DFT results

| compound | system | method | binding energy of the two layers [J/m²] |
|---|---|---|---|
| Te2Se | sheet, two layers, turned 180°, Te over Se | PET-OMat-S+D3(BJ) (machine-learned potential) | 0.270 |